DFT results

r²SCAN+rVV10 run on HgCdPo2 (Pnma), (210) surface (remark: perhaps lowered by a distortion) finished: surface energy = 0.31 J/m²
r2SCAN run on (100) NdRuAsO surface (P4/nmm), top layer NdRuAsO, then NdRuAsO finished: work function = 3.81 eV